First-principles data

We ran PBEsol+SOC on UAu₂ [Cmcm, orthorhombic] (remark: another spin order may be lower) and found that its total magnetic moment is 2.07 μB/formula unit.